triclinic Fe2Bi5O12 [P-1] by r²SCAN+rVV10 (remark: not the ground state; doubtful: the run may have ended in a false, metastable or unconverged electronic or spin state) -> N(E) within ~0.4 eV of EF 0.192 states/eV per atom, spin polarization ratio near the Fermi energy 13.26 %, largest on-site spin moment 2.852 μB
orthorhombic Gd2HfO5 [Pnma] by r²SCAN and HSE06 -> clamped-ion dielectric permittivity ε(∞) 3.75, ionic dielectric constant ε_ion 10.4, refractive index n 1.94, birefringence Δn 0.020, reflectance R (hν < Eg) 0.102, electronic contribution to the polarizability 13.4 Å³ per formula unit
cubic TiV2O4 [Fd-3m] by r²SCAN+rVV10 -> average volume per atom 10.8 A^3/atom
Nb3RhIr2 [P4/mmm] by r²SCAN -> stiffness matrix element C11 429 GPa, stiffness matrix element C12 147 GPa, stiffness matrix element C13 192 GPa, stiffness matrix element C33 440 GPa, stiffness matrix element C44 123 GPa, stiffness matrix element C66 42.0 GPa